DFT results

Task: estimate the hybrid DFT (HSE06) result for orthorhombic HfZr2Co3Ni3Ga3 [#44] (remark: another spin order may be lower).
Answer: total spin moment 6.0 μB/formula unit

Q: What does r2SCAN+rVV10 give for monoclinic LiAc2O2(PO4) [#13]?
A: The total spin moment is 0.00 μB/formula unit.